DFT results

1. La<sub>2</sub>Pt<sub>4</sub>AgAs<sub>3</sub> (space group P-4m2): DFT-r2SCAN N(E<sub>F</sub>) including spin-orbit coupling 0.44 per eV per atom
2. Mn<sub>2</sub>Pd<sub>5</sub>Sn (space group Pbam): DFT-r2SCAN N(E<sub>F</sub>) including spin-orbit coupling 0.20 per eV per atom
3. Ta4MoFe (space group P4/mmm): DFT-r2SCAN N(E<sub>F</sub>) including spin-orbit coupling 0.58 per eV per atom
4. Sr<sub>4</sub>AuGa (space group P4/mmm): r2SCAN+rVV10 N(E<sub>F</sub>) including spin-orbit coupling 0.62 per eV per atom
5. Hf<sub>4</sub>NiP (space group P4/mcc): DFT-r2SCAN N(E<sub>F</sub>) including spin-orbit coupling 0.76 per eV per atom, atomization energy per atom with SOC 6.02 eV per atom
6. Ti<sub>6</sub>InBi (space group Pm-3): DFT-r2SCAN N(E<sub>F</sub>) including spin-orbit coupling 0.69 per eV per atom
7. In<sub>4</sub>Ga<sub>3</sub>Sn (space group Pc): DFT-r2SCAN N(E<sub>F</sub>) including spin-orbit coupling 0.42 per eV per atom
8. HfTa<sub>3</sub>Fe<sub>8</sub> (space group R3m): DFT-r2SCAN N(E<sub>F</sub>) including spin-orbit coupling 0.84 per eV per atom, atomization energy per atom with SOC 5.57 eV per atom
9. NaLa<sub>2</sub>PtO<sub>6</sub> (space group P2<sub>1</sub>/c): DFT-r2SCAN N(E<sub>F</sub>) including spin-orbit coupling 0.31 per eV per atom, atomization energy per atom with SOC 5.52 eV per atom
10. ScTi3Sn2N2 (space group P3m1): DFT-r2SCAN N(E<sub>F</sub>) including spin-orbit coupling 0.57 per eV per atom
11. MgHf<sub>2</sub>S<sub>4</sub> (space group C2/m): DFT-r2SCAN N(E<sub>F</sub>) including spin-orbit coupling 0.36 per eV per atom, atomization energy per atom with SOC 5.31 eV per atom
12. Sr<sub>2</sub>InHfO<sub>6</sub> (space group P2<sub>1</sub>/c): DFT-r2SCAN N(E<sub>F</sub>) including spin-orbit coupling 0.64 per eV per atom
13. Sc2Zr2BiAs (space group I4mm): DFT-r2SCAN N(E<sub>F</sub>) including spin-orbit coupling 1.00 per eV per atom
14. Li<sub>2</sub>ScPaTe<sub>4</sub> (space group P2/m): r2SCAN+rVV10 N(E<sub>F</sub>) including spin-orbit coupling 0.42 per eV per atom
15. Sc<sub>3</sub>Pt<sub>2</sub>Si<sub>4</sub> (space group C2/m): DFT-r2SCAN N(E<sub>F</sub>) including spin-orbit coupling 0.37 per eV per atom, atomization energy per atom with SOC 5.56 eV per atom
16. YbFe<sub>6</sub>Ga<sub>6</sub> (space group Immm): DFT-r2SCAN N(E<sub>F</sub>) including spin-orbit coupling 0.83 per eV per atom